1. calcium fluoride (CaF$_{2}$) (Fm-3m, no. 225), vacancy–yttrium defect pair (V$_{Ca}$–Y$_{Ca}$): PBE0 binding energy E$_{b}$ for Y$_{Ca}^{+1}$ + V$_{Ca}^{-1}$ -> (Y$_{Ca}$-V$_{Ca}$)$^{0}$ (positive means attraction) 0.74 eV, binding energy E$_{b}$ for Y$_{Ca}^{+1}$ + V$_{Ca}^{-2}$ -> (Y$_{Ca}$-V$_{Ca}$)$^{-1}$ (positive means attraction) 1.05 eV
2. cesium barium strontium antimonide (Cs$_{2}$BaSrSb$_{2}$) (Pccm, no. 49), superlattice, 1/1 stacking: HSE06 atomic volume 50.9 Å³/atom
3. potassium chromium neptunium sulfide (K$_{2}$CrNp$_{2}$S$_{6}$) (C2/m, no. 12): r2SCAN+rVV10 shifted to the HSE06 gap theoretical absorption threshold measured from the band-gap energy 0.06 eV, direct optical absorption onset E$_{onset}$ at 10 μm⁻¹ 1.61 eV, absorption coefficient at 589 nm from direct transitions 12 per μm, η$_{max}$ of an ideal 0.5 μm thick solar cell (direct transitions only) 30.6 %
4. bismuth gallium chromium sulfide (BiGaCr$_{2}$S$_{6}$) (P2$_{1}$/m, no. 11): r2SCAN electron occupation of the 3d subshell per chromium atom 4.7, occupied Cr 3d band center relative to the valence band maximum -2.14 eV, electron occupation of the 3p subshell per sulfur atom 4.6, occupied S 3p band center relative to the valence band maximum -2.84 eV
5. Bi2Pd5Te6Br2 (P-3m1): r2SCAN+rVV10 bulk elastic modulus 49 GPa
6. kesterite Ag₂ZnGeS₄, neutral zinc vacancy (VZn), zinc chemical potential at its upper limit: r2SCAN formation energy E$_{f}$ 3.49 eV
7. Hf$_{2}$BSb (P6$_{3}$/mmc, no. 194): r2SCAN absorptive part of the interband relative permittivity at 0.5 eV 17, absorptive part of the interband relative permittivity at 0.75 eV 27, absorptive part of the interband relative permittivity at 1 eV 28, absorptive part of the interband relative permittivity at 1.25 eV 27, absorptive part of the interband relative permittivity at 1.5 eV 27, absorptive part of the interband relative permittivity at 2 eV 19
8. hexagonal GeSb$_{4}$Te$_{7}$, under uniaxial strain of +1.5% in the [11-20] direction: r2SCAN+rVV10 ⟨ε$_{⊥}$⟩ -0.484 %
9. fairfieldite (Ca$_{2}$Mn(PO$_{4}$)$_{2}$·2H$_{2}$O): r2SCAN+U one-dimensional rms displacement of Ca atoms at 0 K 0.049 angstrom, one-dimensional rms displacement of Mn atoms at 0 K 0.046 angstrom, one-dimensional rms displacement of H atoms at 0 K 0.127 angstrom, one-dimensional rms displacement of P atoms at 0 K 0.041 angstrom, one-dimensional rms displacement of O atoms at 0 K 0.059 angstrom
10. CaYAuTe3 (Pnma): r2SCAN+rVV10 occupied Te 5p band center relative to the valence band maximum -2.64 eV
11. Na$_{4}$Fe$_{2}$(PO$_{4}$)$_{3}$ (R-3c, no. 167): r2SCAN+U bulk elastic modulus 100 GPa
12. Y4Ni3Zn (Pmm2): r2SCAN abs. cross section per particle volume (small sphere in water, 400–700 nm) 20 μm²/μm³, abs. cross section per particle volume (small sphere in water, 700–1350 nm) 5.5 μm²/μm³
13. Mn2TiS6 (P-3m1), (0001) surface, ending in S over Ti and, on the other side, ending in S over Mn, S and S: r2SCAN+rVV10 average surface energy 0.18 J/m2, cleavage energy E$_{cl}$ 22.6 meV/Å², azimuthally averaged mean surface stress (tensile > 0) 0.1 N/m
14. Mo-Rh-Ag compound Mo$_{2}$Rh$_{3}$Ag$_{3}$ (Amm2, no. 38): PBEsol elastic Debye temperature θ$_{D}$ 340.2 K
15. K2NiF4-type Rb$_{2}$ZnF$_{4}$: MACE-MPA-0 (machine-learned potential) lowest q = 0 optical phonon frequency ν$_{opt}$ (minus sign if imaginary) 67.65 cm-1
16. CrW2O6 (P3): r2SCAN+U electron effective mass in the ab plane 6.3 m_0, effective electron mass in the c direction 2.3 m_0